Crystal; Symmetry; Case; Functional; Result
InHoSrBr₆; P-31c; -; r²SCAN+rVV10 shifted to the HSE06 gap; "refractive index in the long-wavelength limit 1.89; ε_∞ 3.57; refractive index at a wavelength of 589 nm 1.95; birefringence Δn at long wavelengths 0.020; Δn at 589 nm 0.020; V_d 19"
Mg3RhCu; Cmcm; -; r²SCAN; electronic density of states at the Fermi level N(E_F) 0.37 per eV per atom
C₁₈H₁₈CoN₄O₆; P-1; -; HSE; "ε_∞ 2.80; RI 1.67; double refraction 0.262; R (below E_g) 0.064; electronic polarizability α_e 39.2 Å³ per formula unit"
Dy₂OS₂; P2₁/c; at 300 K; r²SCAN; "lattice thermal conductivity along the a axis within a single 100 nm grain 2.2 W m-1 K-1; κ_L along b in a single 100 nm grain 2.8 W m-1 K-1; κ_L ∥ c (within one 100 nm grain) 2.5 W m-1 K-1"